Computed values

- LiNbO3-type PbZnO3: MACE-MPA-0 (machine-learned potential) average volume per atom 12.7 A^3/atom
- monoclinic GeW2S6 [C2]: r2SCAN+rVV10 energy relative to the most stable decomposition products 8 meV per atom, cohesion energy 5.10 eV atom⁻¹